Simulation summary

Task: estimate the RPA@r2SCAN result for orthorhombic BiAu2Sr2 (Immm, no. 71).
Answer: formation energy per atom -0.8 eV/atom

Task: estimate the r2SCAN result for trigonal V3NbC2P2 (P3m1, no. 156).
Answer: unscreened plasma energy of the conduction electrons 3.97 eV, unscreened plasma energy (minimum over polarisation directions) 3.90 eV, lowest plasmon energy 22.44 eV, solar absorptance α_s (opaque) 44 %, visible light transmittance of a 10 nm film 24 % and width of the photon-energy range with hyperbolic dispersion 0.00 eV

Task: estimate the r2SCAN result for monoclinic In2Pd8Sc (C2/m, no. 12).
Answer: plasma frequency 3.94 eV, √⟨v_F²⟩ 4.84 ×10⁵ m/s, ρλ 16.9 ×10⁻¹⁶ Ω m², min. plasma freq. 3.68 eV, maximum Drude plasma frequency 4.19 eV and ρλ product along the best axis 15.8 ×10⁻¹⁶ Ω m²

Q: What does r2SCAN with HSE06 band edges give for a missing O atom in triclinic Ba8Al10O41B12 (P-1, no. 2) (2i site at (0.32, 0.29, 0.09), under the growth conditions most favorable for the defect)?
A: The ΔH_f (E_F = E_VBM + E_g/2) is 1.99 eV.

Q: What does r2SCAN+rVV10 give for a hexagonal Ti (10-10)/tetragonal LuPO4 (110) stack?
A: The minimum atom–atom distance between film and substrate is 2.22 Å and the dipole potential step across the interface is 0.639 eV.

Q: What does HSE12 give for scheelite-type samarium(III) arsenate (+0.8% biaxial strain parallel to (001))?
A: The maximum site-projected spin moment is 4.974 μB, the elastic strain energy is 1.314 meV per atom and the direction-averaged in-plane stress σ_ip (positive for tension) is 2.088 GPa.

Task: estimate the r2SCAN with HSE06 band edges result for a substitutional Li impurity at the Ag site in monoclinic Ag2SeO3 (silver selenite) (P21/c, no. 14) (Wyckoff 4e, x = 0.22, y = 0.75, z = 0.1).
Answer: (0/2-) transition level above the valence band 3.09 eV and (0/2-) transition level below the conduction band 0.26 eV

Q: What does HSE06 give for La on Sr's site in Ba3SrO4 (Cmmm) (remark: further charges may be stable)?
A: The (+/0) donor level above the valence band is 3.40 eV and the (+/0) donor level below the conduction band is 0.00 eV.

Task: estimate the r2SCAN+rVV10 with HSE06 band edges result for 1L-MoSe2/Rh (100) (remark: this method failed a lab check: a barrier's change between two contacts, against spectra).
Answer: barrier height Φ_Bn 0.896 eV and barrier height Φ_Bp 0.909 eV

Task: estimate the r2SCAN result for tetragonal AlRh2Mg2 (P4/mbm, no. 127).
Answer: ⟨q_Bader⟩(Mg) 1.57 e, ⟨q_Bader⟩(Rh) -2.39 e and ⟨q_Bader⟩(Al) 1.65 e

Task: estimate the r2SCAN + SOC result for holes in BaP2 (P21/c) (remark: The undoped crystal's own electrons and holes change the coefficient by 10 μV/K or more up to 10¹⁸ per cm³ at 600 K and up to 10¹⁹ at 900 K, and the second set's often at heavier doping and lower temperature too. Those values hang on the gap, and on giving electrons and holes the same relaxation time. r2SCAN usually makes a gap too narrow. HSE06 gives these bands a gap of 1.12 eV).
Answer: absolute Seebeck coefficient S(T = 900 K) at doping level N = 1e+19 cm⁻³ 502 uV/K, absolute Seebeck coefficient S(T = 900 K) at doping level N = 1e+20 cm⁻³ 357 uV/K and absolute Seebeck coefficient S(T = 900 K) at doping level N = 1e+21 cm⁻³ 174 uV/K

Q: What does r2SCAN give for Li4Y3NpSe8 (R-3m)?
A: The 4d orbital population per Y atom (occupied states) is 1.8, the 6d orbital population per Np atom (occupied states) is 2.0, the 5f orbital population per Np atom (occupied states) is 4.2, the Np 5f-band center vs. VBM (occupied states) is -0.36 eV, the 4p orbital population per Se atom (occupied states) is 4.8 and the Se 4p-band center vs. VBM (occupied states) is -2.82 eV.